PBEsol gives In6As5Sb [P-4m2, #115] a unit cell volume of 350.7 Å³ and a number of formula units Z of 1.
PBE predicts that MgHg3S4 [P3m1] has a unit cell volume (8 atoms) of 208.0 Å³.
PBEsol gives Co4Ca2B4ON [Cmmm, #65] a unit cell volume of 242.5 Å³ and a number of atoms in the cell of 24.
HSE06 predicts that TiTaNb2 intermetallic [F-43m, #216] has a unit cell volume (16 atoms) of 282.7 Å³.
r²SCAN predicts that the rubidium telluride RbTe [P-62m, #189] has a unit cell volume of 578.8 Å³ and a number of atoms in the cell of 12.
HSEsol predicts that Sn3Ag3Ge2P6 [I-43m, #217] has a unit cell volume (56 atoms) of 1206 Å³ and a volume per atom of 21.53 Å³.
EAM (force field) predicts that L10 FeNi [P4/mmm] has a unit cell volume of 20.64 Å³ and a number of atoms in the cell of 2.
r²SCAN predicts that Mn7Ge [I4mm] has a unit cell volume (16 atoms) of 225.1 Å³ and a volume per atom of 14.07 Å³.
r²SCAN predicts that WNbTa6C4N4 [Fmm2, #42] has a unit cell volume of 703.5 Å³ and a number of formula units Z of 4.
r2SCAN+rVV10 gives the lithium cerium nitride LiCe2N3 [Immm, #71] a unit cell volume (Z = 2) of 159.2 Å³ and a volume per atom of 13.27 Å³.
r²SCAN gives the barium copper selenide BaCuSe2 [P4/nmm, #129] a unit cell volume (Z = 2) of 204.8 Å³.
GFN1-xTB (tight binding) predicts that Ga4NPAs2 [P-42m] has a unit cell volume (8 atoms) of 164.2 Å³.
r2SCAN+rVV10 gives the sodium lanthanum praseodymium sulfide Na2LaPrS4 [P2/m, #10] a unit cell volume (8 atoms) of 198.5 Å³ and a volume per atom of 24.81 Å³.
LDA gives SnMgSSe [R3m, #160] a unit cell volume (hexagonal axes, 12 atoms) of 260.1 Å³.
PBEsol predicts that α-magnesium sesquicarbide has a unit cell volume of 124.8 Å³, a number of atoms in the cell of 10 and a volume per atom of 12.48 Å³.
r²SCAN predicts that the hafnium zirconium vanadium nitride HfZrVN3 [P3m1, #156] (remark: doubtful) has a unit cell volume of 64.90 Å³ and a number of atoms in the cell of 6.
HSE06 gives KGaSiS4 [I-4] a unit cell volume of 353.0 Å³ and a number of formula units Z of 2.
r²SCAN predicts that ZrPd4In3 intermetallic [P4/mmm, #123] has a unit cell volume of 141.6 Å³, a number of atoms in the cell of 8 and a volume per atom of 17.70 Å³.
r²SCAN gives InGeSb [R-3m, #166] a unit cell volume (hexagonal axes) of 560.7 Å³, a number of atoms in the cell of 18 and a volume per atom of 31.15 Å³.
r2SCAN+rVV10 gives the aluminum tungsten oxide AlWO5 [P-1, #2] a unit cell volume (Z = 10) of 730.8 Å³.
r2SCAN+U predicts that Li20Co11O32 [C2] has a unit cell volume of 1022 Å³, a number of formula units Z of 2 and a volume per atom of 8.110 Å³.
HSE06 predicts that RbGeH2 [C2, #5] has a unit cell volume of 407.5 Å³ and a number of formula units Z of 4.
SevenNet-l3i5 (machine-learned potential) gives the barium ruthenium tin oxide Ba3Ru2SnO9 [Cmmm, #65] a unit cell volume (30 atoms) of 416.8 Å³ and a volume per atom of 13.89 Å³.
MS-PBEl gives PtAg3 intermetallic [Pm-3m, #221] a unit cell volume of 65.64 Å³, a number of atoms in the cell of 4 and a volume per atom of 16.41 Å³.
r²SCAN gives Ca2RuO4 [I4/mmm] a unit cell volume of 176.1 Å³ and a number of atoms in the cell of 14.
r²SCAN predicts that Y3O4I [P4/mmm, #123] has a unit cell volume of 144.3 Å³, a number of atoms in the cell of 8 and a volume per atom of 18.04 Å³.
r²SCAN gives Hg2ZnSeTe2 [Imm2] a unit cell volume (12 atoms) of 371.5 Å³.
r2SCAN-L gives LuGa2Al2 intermetallic [I4/mmm, #139] a unit cell volume (10 atoms) of 182.6 Å³.
r²SCAN gives the potassium silver yttrium chloride KAg2YCl6 [R-3, #148] a unit cell volume (hexagonal axes, 30 atoms) of 899.3 Å³ and a volume per atom of 29.98 Å³.
r2SCAN+U predicts that cubic perovskite calcium manganite has a unit cell volume of 51.80 Å³, a number of atoms in the cell of 5 and a volume per atom of 10.36 Å³.
BLYP gives rock-salt ZrC [Fm-3m] a unit cell volume of 107.9 Å³, a number of atoms in the cell of 8 and a volume per atom of 13.49 Å³.
r²SCAN predicts that Al2MgSiO6 [Cmcm, #63] has a unit cell volume (80 atoms) of 755.2 Å³ and a volume per atom of 9.440 Å³.